LaNiSn2 [Cmcm] by r²SCAN => ZPE-induced relative change in equilibrium volume 0.35 % of volume, volume V at room temperature 23.83 A^3/atom, crystal density (300 K) 7.58 g/cm^3, static bulk modulus 82 GPa, bulk modulus B at 0 K 80 GPa, bulk modulus B at room temperature 78 GPa
Al2InGa2As5 [Cm], +1.2% biaxial strain in the (010) plane by HSE => a-axis length 21.45 angstrom, lattice parameter b 4.047 angstrom, lattice parameter c 5.835 angstrom, calculated density 4.653 g/cm^3, ⟨dNN⟩ 2.492 angstrom, shortest bond length from In to its first coordination sphere 2.610 angstrom
CrGa2Pt8 [C2/m, No. 12] by r²SCAN => N(EF) with SOC 0.69 per eV per atom
trirutile MgSb2O6(100)/tetragonal BaTiO3(100) interface by r2SCAN+rVV10 => separation work 1.09 J m⁻², shortest nearest-neighbor distance across the interface 1.89 angstrom, potential step due to the interface dipole 0.280 eV
CuAu-ordered CuAlSe2 [P-4m2] by rVV10 => E_form -0.50 eV atom⁻¹
Al2S4Sn [Pccn, No. 56] by r2SCAN+rVV10 => calculated density 3.08 g/cm^3, energy above the convex hull of competing phases 28 meV/atom, cohesive energy 4.35 eV atom⁻¹
C15 PrMg2(100)/tetragonal InPS4(100) interface by r2SCAN+rVV10 (remark: this method failed a lab check: work of separation) => separation work 1.90 J m⁻²
PTi [P6_3/mmc, No. 194] by r2SCAN+rVV10 => theoretical band gap 0.00 eV
Au2V3 [I4/mmm, No. 139], keeping the Ta3Au2 lattice by r²SCAN (remark: doubtful) => ⟨dNN⟩ 2.755 angstrom, V-site bond length averaged over the 14 nearest neighbours 2.983 angstrom
OsPr4Tl [F-43m, No. 216] by r²SCAN => E_form -0.26 eV atom⁻¹
O2Si(20-1) slab [C2/m, No. 12] by r²SCAN => γ_surf 1.04 J m⁻² [measured: O2Si (phase not stated): mean surface energy = 0.2577 J/m² (powder, filler surface in air, sum of dispersion and polar components, gravimetric wetting measurement)]
Br6CdCuTl2 [I4/m, No. 87] by r2SCAN+rVV10 => effective hole mass parallel to the ab plane 1.8 mₑ, m*h,∥c 3.9 mₑ
Ca3TeS2 [P-3m1], holes by HSE06 with spin–orbit coupling => Seebeck coefficient at room temperature and a carrier concentration of 1e+18 cm⁻³ 443 μV K⁻¹, Seebeck coefficient at room temperature and a carrier concentration of 1e+19 cm⁻³ 251 μV K⁻¹, Seebeck coefficient at room temperature and a carrier concentration of 1e+20 cm⁻³ 87 μV K⁻¹, Seebeck coefficient at room temperature and a carrier concentration of 1e+21 cm⁻³ 17 μV K⁻¹
BaPt2S3 [P4_12_12, No. 92] by r²SCAN => electron effective mass m* 1.40 mₑ
Ag10S11Si3 [P-1, No. 2], point defect V_S, atomic position 2i: 0.28, 0.16, 0.61 by r2SCAN with HSE06 band edges (remark: further charges may be stable) => (2+/0) level relative to the valence band maximum 0.52 eV, (2+/0) level's depth below the conduction band minimum 1.49 eV
CoLaSn3 [I4mm, No. 107] by r²SCAN => wavelength of the reflectance dip 470 nm, reflectance at the dip 49 %
amorphous 66.7Al2O3·13.5Y2O3·19.8TiO2 by r2SCAN+rVV10 (remark: a learned potential made the glass) => specific heat capacity in the harmonic approximation at 100 K 0.211 J/g·K, specific heat capacity in the harmonic approximation at 150 K 0.361 J/g·K, specific heat capacity in the harmonic approximation at 200 K 0.491 J/g·K, specific heat capacity in the harmonic approximation at 250 K 0.595 J/g·K, specific heat capacity in the harmonic approximation at room temperature 0.676 J/g·K, specific heat capacity in the harmonic approximation at 400 K 0.786 J/g·K
As2Ca3O8 [R-3m, No. 166] by r²SCAN => energy offset between the first and second valence bands 0.00 eV
Ag2F4Mg [Cmmm, No. 65] by r²SCAN (remark: elastically unstable) => elastic stiffness constant C44 10.0 GPa, elastic stiffness constant C55 -4.3 GPa, elastic stiffness constant C66 11.8 GPa
I2OTa, point defect V_Ta^{0} in a sheet, 32 atoms per supercell by HISS (remark: doubtful) => theoretical largest energy gap near the Fermi level 0.626 eV, theoretical energy separation between the highest filled and lowest empty states 0.626 eV
Cs2KAt3 [P-3m1], on the lattice of Rb2KAt3 by HSE => theoretical Eg (direct) 4.079 eV
Cs2F6InRb [Fm-3m, No. 225] by HSE06+BSE => binding energy E_bind of the lowest momentum-direct exciton 2.043 eV, energy of the first bright exciton 6.051 eV, refractive index at 589 nm including excitonic effects 1.543
Gd6O12Po [R-3, No. 148] by r²SCAN => magnitude of the spin contribution to the gadolinium magnetic moment in the presence of SOC 6.80 μB
AuCa3Pt2 [Cmmm, No. 65] by r²SCAN => hyperbolic bandwidth 0.00 eV, average interband ε₂ between 800 and 2500 nm 24